Computed values

According to DFT (r2SCAN), Sc2Pt4Al3 (Cmce) (remark: elastically unstable) has a density of 10.6 g/cm³.
According to HISS, V5Ru (Cmmm, orthorhombic) has a computed band gap of 0.00 eV.
According to DFT (r2SCAN), Fe4P6ON12 (I-43m, cubic) has a field gradient Vzz (Fe) of 15.9 ×10²¹ V/m², a field gradient's asymmetry (Fe) of 0.10, a field gradient Vzz (P) of -1.01 ×10²¹ V/m², a field gradient's asymmetry (P) of 0.17, a field gradient Vzz (O) of 0.106 ×10²¹ V/m² and a field gradient's asymmetry (O) of 0.37.
At the HISS level, Gd3ScO (Pm-3m, cubic) (at 4.5 GPa) (remark: not the ground state) shows a density of states within about 0.2 eV of the Fermi level of 0.402 states/eV per atom, a spin polarisation near the Fermi level of 24.61 % and a largest spin moment on one atom of 7.248 μB.
At the PBEsol+DMFT level, the point defect Ag_Pt (next to 2 Fe, 7 Pd and 3 Pt) in Fe2Pt5Pd5 (C2/m, monoclinic) (substituted fraction x = 1/15) shows a largest lasting moment of a d shell in the paramagnet of 2.977 μB and a largest instantaneous moment of a d shell of 3.101 μB.
According to HSE06+SOC, electrons in Sr2MgBiP (Cmc2_1, orthorhombic) has a Seebeck coefficient at 900 K (doping 1e+18 per cm³) of -531 μV/K, a Seebeck coefficient at 900 K (doping 1e+19 per cm³) of -344 μV/K, a Seebeck coefficient at 900 K (doping 1e+20 per cm³) of -169 μV/K and a Seebeck coefficient at 900 K (doping 1e+21 per cm³) of -74 μV/K.
At the r²SCAN+D3(BJ) level, CH7F5N6O2S (P-1) (at 1 GPa) shows a lowest optical phonon at the zone centre (negative if imaginary) of 44.78 cm⁻¹.
According to r²SCAN+rVV10, ordered CuInTe1.5S0.5 (C2, monoclinic) has an elastic constant (C46) of 0.0 GPa.
According to DFT (r2SCAN), CaNbVIr2 (I-4m2, tetragonal) has an interband ε2 (0.5 eV) of 47, an interband ε2 (0.75 eV) of 50, an interband ε2 (1 eV) of 30, an interband ε2 (1.25 eV) of 19, an interband ε2 (1.5 eV) of 18 and an interband ε2 (2 eV) of 17.
At the BEEF-vdW level, CdI2-type silicon disulfide (P-3m1, trigonal) (uniaxially strained by +1% along [11-20], zero transverse strain) shows an energy relative to the unstrained cell of 1.000 meV/atom and a uniaxial stress, positive in tension of 1.753 GPa.
According to DFT (r2SCAN), scandium niobate (C2/m, monoclinic) has a gap slope with pressure of 8.4 meV/GPa, a computed gap slope with log volume of -1.39 eV and a hydrostatic bulk modulus of 166 GPa.
At the hybrid DFT (HSE06) level, O vacancy in Sc2Mo3O12 (Pbcn) (site 8d at 0.24 0.32 0.49) (remark: further charges may be stable) shows a transition level above valence band (+2/+1) of 3.56 eV, a transition level below conduction band (+2/+1) of 1.59 eV, a transition level above valence band (+1/0) of 3.97 eV and a transition level below conduction band (+1/0) of 1.17 eV.
At the r²SCAN+rVV10 level, ordered RhAs0.8P0.2 (P2_1/c, monoclinic) shows an energy of formation of -0.57 eV/atom.
At the DFT (r2SCAN) level, NH4LiBeF4 (Pna2_1, orthorhombic) shows a quadrupole coupling size (Be) of 0.120 MHz, a highest NQR line (Be) of 0.060 MHz, a field gradient Vzz (N) of -0.56 ×10²¹ V/m², a field gradient's asymmetry (N) of 0.76, a quadrupole coupling size (N) of 0.278 MHz and a highest NQR line (N) of 0.262 MHz.
According to DFT (r2SCAN), Ba3Ga2SnSi (Imm2, orthorhombic) has an electrons per atom (filled shells, Sn 5s) of 1.5, a band centre from the Fermi level (filled shells, Sn 5s) of -7.08 eV, an electrons per atom (filled shells, Sn 5p) of 3.6, a band centre from the Fermi level (filled shells, Sn 5p) of -1.75 eV, an electrons per atom (filled shells, Si 3p) of 3.6 and a band centre from the Fermi level (filled shells, Si 3p) of -1.74 eV.
According to DFT (r2SCAN), Sr4Mg3Rh2 (C2/m, monoclinic) has a shear modulus of 13.9 GPa, a Young's modulus of 35.5 GPa, a Poisson ratio of 0.28, a density of 3.80 g/cm³, a hydrostatic bulk modulus of 26.2 GPa and a universal anisotropy index of 0.88.
According to DFT (r2SCAN), La3Ce2NpN6 (C2/m, monoclinic) has a nearest neighbours (Np–N) of 2.43 Å, a nearest neighbours (Ce–N) of 2.52 Å and a nearest neighbours (La–N) of 2.63 Å.
At the DFT (r2SCAN) level, Cu3ZnF8 (P1, triclinic) shows a shear modulus of 17.2 GPa, a Young's modulus of 45.7 GPa, a Poisson ratio of 0.33, a density of 4.60 g/cm³, a hydrostatic bulk modulus of 32.7 GPa and a universal anisotropy index of 4.7.
At the r²SCAN with HSE06 band edges level, the point defect F_S in HgBeS2 (I-42d, tetragonal) (defect formation energy minimized over growth conditions) shows a formation energy with Fermi level in mid gap of 1.26 eV.
At the r²SCAN+rVV10 level, Al–Zr–Si–Li–O glass (29 at.% Al, 4 at.% Zr, 3.6 at.% Si, 3.2 at.% Li and 60.2 at.% O) (remark: a learned potential made the glass) shows a harmonic heat capacity (100 K) of 0.222 J/(g K), a harmonic heat capacity (150 K) of 0.383 J/(g K), a harmonic heat capacity (200 K) of 0.524 J/(g K), a harmonic heat capacity (250 K) of 0.639 J/(g K), a harmonic heat capacity (300 K) of 0.729 J/(g K) and a harmonic heat capacity (400 K) of 0.855 J/(g K).
According to DFT (LDA), a (100)-oriented surface of thallium periodate (I4_1/a, tetragonal) (slab thickness = 8.8 Å) (remark: doubtful: it includes the strain energy of another functional's geometry) has a surface energy of 0.40 J/m2.
According to DFT (r2SCAN), dipotassium ditelluride (P6_3/mmc, hexagonal) (remark: without LO-TO splitting) has a top optical phonon of 175 cm-1.
At the r²SCAN+SOC level, holes in ScSb3S6 (P2_1/m, monoclinic) (remark: The undoped crystal's own electrons and holes change the coefficient by 10 μV/K or more up to 10¹⁸ per cm³ at 900 K, and the second set's often at heavier doping and lower temperature too. Those values hang on the gap, and on giving electrons and holes the same relaxation time. r2SCAN usually makes a gap too narrow. HSE06 gives these bands a gap of 1.38 eV) shows a Seebeck coefficient at 900 K (doping 1e+18 per cm³) of 440 μV/K, a Seebeck coefficient at 900 K (doping 1e+19 per cm³) of 432 μV/K, a Seebeck coefficient at 900 K (doping 1e+20 per cm³) of 238 μV/K and a Seebeck coefficient at 900 K (doping 1e+21 per cm³) of 60 μV/K.
At the DFT (r2SCAN) level, Hf6MoPt (I4/mmm, tetragonal) shows a colour CIELAB (L*) of 77, a colour CIELAB (a*) of 0.00, a colour CIELAB (b*) of -3 and a colour CIELAB (C*) of 3.